Simulation summary

Cr₃Fe in #65 / r²SCAN / average Bader charge of Cr 0.06 e / average Bader charge of Fe -0.18 e
Ti3V3Au2 in R32 / r²SCAN / average Bader charge of Ti 1.09 e / average Bader charge of V 0.41 e / average Bader charge of Au -2.25 e
RaGa₂I₈ in #12 / r2SCAN+rVV10 / average Bader charge of Ra 1.59 e / average Bader charge of Ga 1.06 e / average Bader charge of I -0.46 e
Zr₂GaP in #11 / r²SCAN / average Bader charge of Zr 1.34 e / average Bader charge of Ga -0.94 e / average Bader charge of P -1.73 e
HfZr₂Au in #123 / r²SCAN / average Bader charge of Hf 0.16 e / average Bader charge of Zr 0.63 e / average Bader charge of Au -1.42 e
Ba3PbFe2O9 in P-3m1 / r2SCAN+U / average Bader charge of Ba 1.59 e / average Bader charge of Pb 2.12 e / average Bader charge of Fe 1.95 e / average Bader charge of O -1.20 e
Sc₃Ag₂Zn₄ in #12 / r²SCAN / average Bader charge of Sc 1.54 e / average Bader charge of Ag -1.13 e / average Bader charge of Zn -0.59 e
TiV₂C₃ in #12 / r²SCAN / average Bader charge of Ti 1.76 e / average Bader charge of V 1.62 e / average Bader charge of C -1.67 e
EuGe2-type calcium disilicide in #164 / r²SCAN / average Bader charge of Ca 1.36 e / average Bader charge of Si -0.68 e
C₄H₅N₂SCl in #63 / r2SCAN+rVV10 / average Bader charge of C 0.45 e / average Bader charge of H 0.31 e / average Bader charge of N -1.34 e / average Bader charge of S 0.10 e / average Bader charge of Cl -0.76 e
La2Pd2Ge in Immm / r²SCAN / average Bader charge of La 1.41 e / average Bader charge of Pd -0.95 e / average Bader charge of Ge -0.93 e
cotunnite-type strontium hydride / r²SCAN / average Bader charge of Sr 1.49 e / average Bader charge of H -0.74 e
Th2Ni17-type Lu₂Co₁₇ / r²SCAN / average Bader charge of Lu 1.65 e / average Bader charge of Co -0.19 e
FeVO₄·H₂O in #2 / r2SCAN+U / average Bader charge of Fe 2.02 e / average Bader charge of V 2.31 e / average Bader charge of O -1.12 e / average Bader charge of H 0.64 e
Bi2GeO5 in C2/c / r²SCAN / average Bader charge of Bi 2.02 e / average Bader charge of Ge 2.45 e / average Bader charge of O -1.30 e
K2Pr4O2Cl9 in P21/m / r2SCAN+rVV10 / average Bader charge of K 0.87 e / average Bader charge of Pr 2.04 e / average Bader charge of O -1.39 e / average Bader charge of Cl -0.79 e
Sc₇Rh₂Se₂ in #44 / r²SCAN / average Bader charge of Sc 1.34 e / average Bader charge of Rh -3.04 e / average Bader charge of Se -1.65 e
Ca₂Y₃NpN₆ in #12 / r²SCAN / average Bader charge of Ca 1.45 e / average Bader charge of Y 1.97 e / average Bader charge of Np 2.17 e / average Bader charge of N -1.83 e
VPd₆In in #123 / r²SCAN / average Bader charge of V 1.30 e / average Bader charge of Pd -0.35 e / average Bader charge of In 0.82 e
Li2SrOs2O7 in I4/mmm / r²SCAN / average Bader charge of Li 0.90 e / average Bader charge of Sr 1.64 e / average Bader charge of Os 2.37 e / average Bader charge of O -1.17 e
Ba₇I₂Cl₁₂ in #174 / r2SCAN+rVV10 / average Bader charge of Ba 1.60 e / average Bader charge of I -0.76 e / average Bader charge of Cl -0.81 e
BiTiS₂ in #13 / r²SCAN / average Bader charge of Bi 0.42 e / average Bader charge of Ti 1.76 e / average Bader charge of S -1.09 e
Pd₈P in #139 / r²SCAN / average Bader charge of Pd 0.00 e / average Bader charge of P 0.02 e
U2PH2S in P-3m1 / r²SCAN / average Bader charge of U 1.87 e / average Bader charge of P -1.39 e / average Bader charge of H -0.56 e / average Bader charge of S -1.24 e
LaSbF8 in P21/m / r²SCAN / average Bader charge of La 2.40 e / average Bader charge of Sb 3.42 e / average Bader charge of F -0.73 e
CsNpV2O8 in C2/m / r2SCAN+U / average Bader charge of Cs 0.92 e / average Bader charge of Np 2.85 e / average Bader charge of V 2.28 e / average Bader charge of O -1.04 e
stannous sulfate in #62 / r2SCAN+rVV10 / average Bader charge of Sn 1.60 e / average Bader charge of S 4.06 e / average Bader charge of O -1.41 e
Hf₃CTe in #63 / r²SCAN / average Bader charge of Hf 1.31 e / average Bader charge of C -2.31 e / average Bader charge of Te -1.61 e
YMg₃Cu₃ in #176 / r²SCAN / average Bader charge of Y 1.62 e / average Bader charge of Mg 1.32 e / average Bader charge of Cu -1.86 e
ZrTiAl₂ in #123 / r²SCAN / average Bader charge of Zr 0.75 e / average Bader charge of Ti 0.78 e / average Bader charge of Al -0.76 e
HgGaAlS₄ in #82 / r²SCAN / average Bader charge of Hg 0.62 e / average Bader charge of Ga 1.33 e / average Bader charge of Al 2.34 e / average Bader charge of S -1.07 e
Rb₂Hg₂TeO₆ in #12 / r²SCAN / average Bader charge of Rb 0.87 e / average Bader charge of Hg 1.02 e / average Bader charge of Te 3.31 e / average Bader charge of O -1.18 e